Simulation summary

We ran r²SCAN on AgPd2Sb (Fm-3m, cubic) and found that its wavelength at the reflectance minimum is 610 nm and its dip reflectivity R_dip is 32 %.
We ran r²SCAN on Ba2ZnAl2 (Immm) and found that its wavelength at the reflectance minimum is 500 nm and its dip reflectivity R_dip is 42 %.
We ran r²SCAN on Zr3Sc2CaN6 (C2/m, monoclinic) and found that its wavelength at the reflectance minimum is 590 nm and its dip reflectivity R_dip is 2 %.
When SnCu2Se2S (Cmc2_1, orthorhombic) is calculated with r²SCAN, the wavelength at the reflectance minimum is 510 nm and the dip reflectivity R_dip is 25 %.
We ran r2SCAN+rVV10 on MgSb2 (Immm, orthorhombic) and found that its wavelength at the reflectance minimum is 520 nm and its dip reflectivity R_dip is 62 %.
When InAgHf4 (Cmmm, orthorhombic) is calculated with r²SCAN, the wavelength at the reflectance minimum is 520 nm and the dip reflectivity R_dip is 49 %.
When Sn2Pd2Mg2La (R-3m, rhombohedral) is calculated with r²SCAN, the wavelength at the reflectance minimum is 650 nm and the dip reflectivity R_dip is 36 %.
When Ru2LaSrSi2 (P4mm, tetragonal) is calculated with r²SCAN, the wavelength at the reflectance minimum is 440 nm and the dip reflectivity R_dip is 35 %.
We ran r²SCAN on Al3GaCu4Y2 (P-4m2, tetragonal) and found that its wavelength at the reflectance minimum is 530 nm and its dip reflectivity R_dip is 35 %.
We ran r²SCAN on Zn5Pt4La2 (Fmmm, orthorhombic) and found that its wavelength at the reflectance minimum is 520 nm and its dip reflectivity R_dip is 46 %.
When Al4Au3La (P4/mmm, tetragonal) is calculated with r²SCAN, the wavelength at the reflectance minimum is 420 nm and the dip reflectivity R_dip is 44 %.
We ran r²SCAN on CrMoWV (F-43m, cubic) and found that its wavelength at the reflectance minimum is 490 nm and its dip reflectivity R_dip is 56 %.
When SnIrCoMn (F-43m, cubic) is calculated with r²SCAN, the wavelength at the reflectance minimum is 410 nm and the dip reflectivity R_dip is 45 %.
We ran r²SCAN on In3Ir2NiMg3 (P-62m, hexagonal) and found that its wavelength at the reflectance minimum is 440 nm and its dip reflectivity R_dip is 46 %.
When InHfMg (P6_3/mmc, hexagonal) is calculated with r²SCAN, the wavelength at the reflectance minimum is 660 nm and the dip reflectivity R_dip is 49 %.
We ran r2SCAN+rVV10 on ZnCsSbTe3 (Cmcm, orthorhombic) and found that its wavelength at the reflectance minimum is 440 nm and its dip reflectivity R_dip is 39 %.